tetragonal S5 Se1 Zn6 (P-4m2, no. 115)
functional: DFT (LDA)
conventional cell volume: 230.4 Å³
number of formula units Z: 1

orthorhombic As1 P5 Y7 (Cmcm, no. 63)
functional: DFT (r2SCAN)
conventional cell volume (Z = 4): 1245 Å³

hexagonal Li2 Zn1 (P6/mmm, no. 191)
functional: PET-OMat-S (machine-learned potential)
conventional cell volume (3 atoms): 45.74 Å³

Mg4GeSiO8 (F-43m)
functional: DFT (r2SCAN)
conventional cell volume: 542.8 Å³
number of atoms in the cell: 56

monoclinic C1 N1 Sc4 (C2/m, no. 12)
functional: revTPSS
conventional cell volume: 199.0 Å³
number of atoms in the cell: 12

tetragonal Ag1 Al1 Cs2 I6 (P4/mmm, no. 123)
functional: DFT (PBE)
conventional cell volume (10 atoms): 415.6 Å³

tetragonal Sc4 Sr1 Zn5 (P4/mmm, no. 123)
functional: DFT (r2SCAN)
conventional cell volume: 201.1 Å³
number of atoms in the cell: 10

tetragonal Cu4 Ga1 Sc5 (P4/mmm, no. 123)
functional: DFT (r2SCAN)
conventional cell volume (Z = 1): 173.0 Å³

orthorhombic Cl5 K2 Sc1 (Pnma, no. 62)
functional: r2SCAN+rVV10
conventional cell volume (32 atoms): 861.4 Å³

tetragonal Rh1 Sn16 Sr32 (I4mm, no. 107)
functional: DFT (r2SCAN)
conventional cell volume: 4129 Å³
number of formula units Z: 2

CsRbAgInCl6 (F-43m)
functional: PET-MAD-S 1.6 (machine-learned potential)
conventional cell volume (Z = 4): 1148 Å³
volume per atom: 28.69 Å³

tetragonal Cu1 In3 N2 S2 (P-4m2, no. 115)
functional: DFT (r2SCAN)
conventional cell volume: 145.6 Å³
number of atoms in the cell: 8